Simulation summary

amorphous silicon-antimony-selenium (14 at.% Si, 15 at.% Sb and 71 at.% Se) / r2SCAN with HSE06's shift (remark: a learned potential made the glass) / refractive index at a wavelength of 1550 nm 2.596
amorphous Ge11Ga8Se81 / r2SCAN with HSE06's shift (remark: a learned potential made the glass) / refractive index at a wavelength of 1550 nm 2.589